Simulation summary

We ran r2SCAN+rVV10 shifted to the HSE06 gap on orthorhombic (NO2)SbF6 [Cmmm] and found that its refractive index na at 589 nm is 1.42, its b-axis refractive index at 589 nm is 1.67 and its index of refraction for c-polarized light (589 nm) is 1.43. When LaY2Pd2Al7 [R-3m] is calculated with r²SCAN, the lanthanum 5d density of states at the Fermi energy per eV per lanthanum atom is 0.63, the lanthanum 4f density of states at the Fermi energy per eV per lanthanum atom is 0.056, the yttrium 4d density of states at the Fermi energy per eV per yttrium atom is 0.94, the palladium 4d density of states at the Fermi energy per eV per palladium atom is 0.16 and the aluminum 3p density of states at the Fermi energy per eV per aluminum atom is 0.28. When melt-quenched amorphous NiAuBP (atomic ratio Ni:Au:B:P = 44:31:18:7) is calculated with r²SCAN (remark: a learned potential made the glass), the volumetric mass density is 11.9 g/cm^3. We ran r2SCAN+rVV10 shifted to the HSE06 gap on Na(O2)F2 [P-1] and found that its principal refractive index at 589 nm (38° from a) is 1.46, its real part of the refractive index at 589 nm with the electric field 49° off the b axis is 2.03 and its refractive index (589 nm, 32° from c) is 5.82. We ran r2SCAN+D3(BJ) on NbSeSH [R3m] (1 + 1 superlattice) and found that its hole eff. mass (directional harmonic avg.) is 0.877 m_0, its shear modulus (VRH average) is 38.01 GPa, its VRH Young's modulus is 93.53 GPa, its C11 is 224.3 GPa, its C12 is 65.84 GPa and its C13 is 10.43 GPa. When hexagonal Hf2CSe [P63/mmc] is calculated with r2SCAN+rVV10, the compression modulus is 173 GPa. We ran r2SCAN+rVV10 shifted to the HSE06 gap on CuH10C10P2O2I [C2] and found that its refractive index n (λ → ∞) is 1.99, its ion-clamped dielectric constant is 3.96, its 589 nm refractive index is 2.09, its double refraction at long wavelengths is 0.354, its Δn(589 nm) is 0.434 and its Abbe coefficient is 12. When the (001) face of orthorhombic Ba3Cu2O5 [Immm] (terminated by BaO over CuO) is calculated with r²SCAN, the surface formation energy is 0.4 J m⁻². We ran r²SCAN on Zn on Si's site next to interstitial Si in diamond cubic Si [Fd-3m] (remark: Zn_Si–Si_i(+2) has rearranged away from the named sites) and found that its E_bind for Zn_Si[0] + Si_i[2+] → (Zn_Si–Si_i)[2+] (energy cost of separating the pair) is 3.23 eV. When triclinic C4H10N4O2 [P-1] is calculated with r2SCAN+rVV10, the mean atoms-in-molecules (AIM) basin volume for C is 5.9 Å^3, the mean atoms-in-molecules (AIM) basin volume for H is 4.2 Å^3, the mean atoms-in-molecules (AIM) basin volume for O is 17.1 Å^3 and the mean atoms-in-molecules (AIM) basin volume for N is 15.2 Å^3. We ran r2SCAN with HSE06 band edges on substitutional W on the Sb site in cubic Ba2DySbO6 [Fm-3m] (remark: further charges may be stable) and found that its zero-phonon line energy E_ZPL for capture of a hole by the defect with charge 0 is 3.97 eV, its relaxation energy for hole capture in charge state 0 is 0.97 eV, its ⟨ħω⟩ (h⁺ capture, initial q = 0) is 85 meV, its lower bound to the Huang-Rhys S factor for hole capture at a centre in charge state 0 is 11.4, its classical NMP hole-capture barrier (initial charge state 0) is 2.30 eV and its emission maximum assuming radiative hole capture by a center of charge 0 is 2.99 eV. We ran r2SCAN+rVV10 on monoclinic Gd3BiO3 (100) with an orthorhombic CrB (010) overlayer and found that its minimum interfacial distance is 2.05 Å and its interfacial dipole energy is 1.75 eV. When hexagonal CaY2Ga6 [P6/mmm] is calculated with r²SCAN, the yttrium 4d occupation number per atom is 1.9, the centre of gravity of the occupied Y 4d states with respect to the Fermi energy is -1.99 eV, the gallium 4s occupation number per atom is 1.0, the centre of gravity of the occupied Ga 4s states with respect to the Fermi energy is -7.09 eV, the gallium 4p occupation number per atom is 2.5 and the centre of gravity of the occupied Ga 4p states with respect to the Fermi energy is -2.70 eV. We ran r2SCAN+rVV10 on orthorhombic NaMg2AlTe4 [Pmn21] and found that its energy above hull (E_hull) is 18 meV atom⁻¹, its crystal binding energy relative to isolated atoms is 3.22 eV/atom, its crystal density is 3.74 g/cm^3 and its spin-orbit-corrected formation energy per atom is -0.893 eV/atom. We ran r²SCAN on MoNiB [Pnma] and found that its molybdenum 4d density of states at the Fermi energy per eV per molybdenum atom is 0.78, its nickel 3d density of states at the Fermi energy per eV per nickel atom is 0.76 and its boron 2p density of states at the Fermi energy per eV per boron atom is 0.18. We ran r²SCAN on orthorhombic SrNb2O5 [Cmmm] and found that its DOS within ~0.4 eV of EF is 0.212 states/eV per atom, its shear modulus (VRH average) is 99.80 GPa, its VRH Young's modulus is 257.2 GPa, its highest Γ-point phonon frequency of the simulation cell is 638.7 cm-1, its ν_VRH is 0.289 and its vL (polycrystal) is 7.537 km/s. When amorphous Si73Ca16Al11 oxide is calculated with r2SCAN+rVV10 (remark: a learned potential made the glass; this method failed its lab check; its conductivities tend to be low), the Allen-Feldman thermal conductivity at 600 K is 1.03 W/(m K). When triclinic MnMo2Cl10 [P-1] is calculated with r2SCAN+U+rVV10, the magnetic moment per atom is 0.1 μ_B/atom. When a HgI2/MgAl2Se4 van der Waals heterostructure is calculated with r2SCAN+rVV10 with HSE06 band edges (remark: this method failed a lab check: barrier for holes), the valence-band edge of MgAl2Se4 above that of HgI2 is 1.09 eV. When CaSc4Au5 [P4/mmm] is calculated with r²SCAN, the shear modulus of elasticity is 37.9 GPa, the modulus of elasticity is 101 GPa, the Poisson's ratio ν is 0.33, the crystal density is 9.94 g/cm^3, the bulk modulus is 99.2 GPa and the AU is 0.20. When tetragonal Mg3ZrCd4 [P4/mmm] is calculated with r²SCAN, the electric field gradient (EFG) Vzz at zirconium nuclei is -1.82 ×10²¹ V/m², the EFG asymmetry (Zr) is 0.00, the size of the Zr NMR quadrupolar coupling CQ is 7.75 MHz, the highest nuclear quadrupole resonance frequency of zirconium is 2.33 MHz, the electric field gradient (EFG) Vzz at cadmium nuclei is -4.20 ×10²¹ V/m² and the EFG asymmetry (Cd) is 0.63. We ran r2SCAN+rVV10 on Na2Tb2ZrSe6 [C2/m] and found that its valence-band separation Ev1 − Ev2 is 0.00 eV. When cubic Cs2TeI6 [Fm-3m] is calculated with r2SCAN+rVV10, the density of states effective mass for electrons is 0.71 m_0, the CB effective density of states at room temperature is 1.5e+19 per cm³, the energy offset of the second conduction band from the first is 1.27 eV, the hole effective mass is 1.3 m_0, the density of states effective mass of holes is 8.1 m_0 and the NV (300 K) is 5.8e+20 per cm³. We ran r²SCAN on Yb2MnS4 [Fd-3m] and found that its ytterbium 5d density of states at the Fermi energy per eV per ytterbium atom is 0.033, its ytterbium 4f density of states at the Fermi energy per eV per ytterbium atom is 1.93, its manganese 3d density of states at the Fermi energy per eV per manganese atom is 0.17 and its sulfur 3p density of states at the Fermi energy per eV per sulfur atom is 0.24.